Simulation summary

PdCo2Ta4Se12 (C2/m), two-dimensional crystal, 2 layers by r2SCAN+D3(BJ) → cleavage energy 0.45 J/m2
tantalum nickel sulfide (Ta2NiS5) (Cmcm), (041)-oriented surface, outermost layer S (out of 3 S), subsurface S (out of TaS), half a layer of Ta, Ni, S, Ta (out of TaS), 3 S, 2 S (out of 3 S) and TaS by r2SCAN+rVV10 → outer atoms move out from slab middle (S) -0.26 Å
Ca2BiSbO6 (R3) by r2SCAN shifted to the HSE06 gap+SOC → onset of direct absorption at 1 per μm 3.69 eV, computed onset above band gap 0.35 eV, onset of direct absorption at 10 per μm 3.79 eV, direct absorption at 589 nm 0.00 per μm, efficiency of an ideal solar cell 0.5 μm thick by direct absorption 0.5 %
Tm5TaN6 (C2/m) by r2SCAN → volume 12.9 Å³/atom
ZrFe2BC (Cmcm) by r2SCAN → mean Bader charge (Zr) 1.92 e, mean Bader charge (Fe) 0.32 e, mean Bader charge (B) -0.89 e, mean Bader charge (C) -1.67 e
MnPt2Co3 (C2/m) by r2SCAN (remark: doubtful: two programs disagree under PBEsol) → density of states within about 0.2 eV of the Fermi level 0.695 states/eV per atom, spin polarisation near the Fermi level -54.53 %
Hf2SnC (R3m) by r2SCAN+SOC (remark: doubtful: it includes the strain energy of another functional's geometry) → formation energy -0.84 eV/atom
ordered Hf0.5Ti0.5Au3 (Pmm2) by r2SCAN → resistivity times mean free path along worst axis 25.0 ×10⁻¹⁶ Ω m², spin polarisation of current -20 %
CaPtSe6 (P-1) by PBEsol → formation energy -0.45 eV/atom
CaZnPb (P63/mmc) by r2SCAN → interband ε2 (0.5 eV) 7.9, interband ε2 (0.75 eV) 8.7, interband ε2 (1 eV) 11, interband ε2 (1.25 eV) 64, interband ε2 (1.5 eV) 28, interband ε2 (2 eV) 39
C14H9MnO7 (P-1) by r2SCAN+rVV10 → energy above hull 307 meV/atom, cohesive energy 5.32 eV/atom, density 1.67 g/cm³
Mg2ZnO3 (P-3m1), at 300 K by r2SCAN → frequency below which heat is carried in 100 nm grains (50%) 210 cm-1, frequency below which heat is carried in 100 nm grains (90%) 408 cm-1
Tm0.5Ca0.5Ni2Ge2 (I4/mmm), random substitutional alloy by r2SCAN → formation energy -0.62 eV/atom
In5Te6 (C2/m) by r2SCAN+rVV10+SOC → volume 30.5 Å³/atom
Sc2S3 (R-3m) by r2SCAN+rVV10 shifted to the HSE06 gap → onset of direct absorption at 1 per μm 3.26 eV, computed onset above band gap 0.65 eV, onset of direct absorption at 10 per μm 3.37 eV, direct absorption at 589 nm 0.00 per μm, efficiency of an ideal solar cell 0.5 μm thick by direct absorption 1.9 %
GaAlSb2 (P-4m2) by r2SCAN → formation energy -0.25 eV/atom
Ti5N2 (C2/c) by LDA → shear modulus 99 GPa, Young's modulus 253 GPa
NaCl-type lutetium monotelluride by r2SCAN+rVV10 → formation energy -1.26 eV/atom
TaNbWMn (P4mm) by r2SCAN → field gradient Vzz (Ta) 1.68 ×10²¹ V/m², field gradient's asymmetry (Ta) 0.00, quadrupole coupling size (Ta) 128 MHz, highest NQR line (Ta) 27.5 MHz, field gradient Vzz (Nb) 0.73 ×10²¹ V/m², field gradient's asymmetry (Nb) 0.00
CdZnSi2As4(102) (I-4) by r2SCAN+rVV10 → surface energy 0.85 J/m2
Th2PuN5 (C2/c) by HSE06 → computed band gap 1.39 eV
Ta2Au2In (I4/mmm) by BEEF-vdW → formation energy 0.05 eV/atom
CaZn (Cmcm) by SevenNet-l3i5 (machine-learned potential) → volume 26.9 Å³/atom
Ruddlesden–Popper Sr4Ti3O10, arsenic interstitial (As_{i}) by r2SCAN, against HSE06's band edges → defect's donor level, below the conduction-band bottom 0.83 eV, defect's acceptor level, above the valence-band top 2.53 eV, defect's deepest level, from the nearer band edge 1.31 eV
gadolinium iodide (GdI3) (R-3) by HSE06 → computed least direct gap 3.92 eV, computed band gap with spin-orbit coupling 3.17 eV
cubic Pd (100)/cubic ScNiBi (100) by r2SCAN+rVV10 → shortest distance across 2.45 Å, interface dipole 1.42 eV
β-aluminum telluride (P21/c) by r2SCAN and r2SCAN+rVV10 → static dielectric constant 8.0
CuPS3(101) (P42/mnm) by the study of adsorption in HSE06 (starting from r2SCAN+rVV10's structures) → adsorption energy of H by HSE06 0.96 eV
Mn3Ni20P6 (Fm-3m) by r2SCAN (remark: metallic, and in good metals electrons carry most of the heat) → bulk over shear modulus 2.78, longitudinal sound speed 6.19 km/s, transverse sound speed 3.05 km/s, mean sound speed 3.42 km/s, Debye temperature 454 K, minimum lattice thermal conductivity 1.4 W/(m K)
ordered CoSb0.25As0.75 (Pm) by r2SCAN → log moment slope with log volume 13.1, hydrostatic bulk modulus 111 GPa
a-Si-La-O (cation ratio Si:La = 95:5) by r2SCAN+rVV10 (remark: a learned potential made the glass; the cells have voids) → harmonic heat capacity (100 K) 0.248 J/(g K), harmonic heat capacity (150 K) 0.385 J/(g K), harmonic heat capacity (200 K) 0.501 J/(g K), harmonic heat capacity (250 K) 0.599 J/(g K), harmonic heat capacity (300 K) 0.681 J/(g K), harmonic heat capacity (400 K) 0.808 J/(g K)
GaSb0.125As0.875/AlSb0.375As0.625 interface, (001) orientation, at the in-plane lattice constant of GaAs by HSE06+SOC → computed first layer's gap 1.057 eV, computed second layer's gap 1.184 eV